Simulation summary

Crystal  Symmetry  Method  Result
niobium molybdenum oxide (Nb2MoO8)  Cmm2  PET-OMAD-S (machine-learned potential)  volume of the conventional unit cell 307.1 Å³; number of formula units Z 2
ordered Cu2Zn0.5Hg0.5SnSe2Te2  Amm2  MACE-MPA-0 (machine-learned potential)  volume of the conventional unit cell 883.7 Å³; number of atoms in the cell 32
Nb3Cu2 intermetallic  I4/mmm  hybrid DFT (HSE06)  volume of the conventional unit cell 156.8 Å³; number of formula units Z 2
Fr2AsOClF4  I4mm  PET-MAD-S 1.6 (machine-learned potential)  volume of the conventional unit cell (Z = 2) 405.2 Å³
PtPd2 intermetallic  I4/mmm  SevenNet-0 (machine-learned potential)  volume of the conventional unit cell 93.23 Å³; number of formula units Z 2
ZrVSi2  Pmmm  MACE-MPA-0 (machine-learned potential)  volume of the conventional unit cell 61.79 Å³; number of atoms in the cell 4; volume per atom 15.45 Å³
In2GaAl2N5  Cm  DFT-PBEsol  volume of the conventional unit cell 249.0 Å³; number of formula units Z 2; volume per atom 12.45 Å³
BaAgSbO4  P-42c  LAK  volume of the conventional unit cell 331.3 Å³; number of formula units Z 2
BaSrCa2Cu intermetallic  P4/mmm  DFT (r2SCAN)  volume of the conventional unit cell (Z = 1) 213.2 Å³
Ca2Pd3Ag intermetallic  R-3m  rMS-RPBEl  volume of the conventional unit cell (hexagonal axes) 356.0 Å³; number of formula units Z 3
ordered Ge1.5Si1.5N4  Pm  optB88-vdW  volume of the conventional unit cell (14 atoms) 165.0 Å³
silver oxide (AgO2)  Immm  DFT-PBEsol  volume of the conventional unit cell 151.8 Å³; number of formula units Z 4; volume per atom 12.65 Å³
RuI3  R-3  rVV10  volume of the conventional unit cell (hexagonal axes) 781.9 Å³; number of formula units Z 6
tantalum niobium selenide (TaNb3Se8)  P2/m  GFN1-xTB (tight binding)  volume of the conventional unit cell 209.2 Å³; number of formula units Z 1; volume per atom 17.43 Å³
A7 Sb  -  rev-vdW-DF2  volume of the conventional unit cell (hexagonal axes) 188.0 Å³; number of atoms in the cell 6
NbPdZn2  P4/mmm  PET-OMat-S (machine-learned potential)  volume of the conventional unit cell 61.54 Å³; number of formula units Z 1; volume per atom 15.38 Å³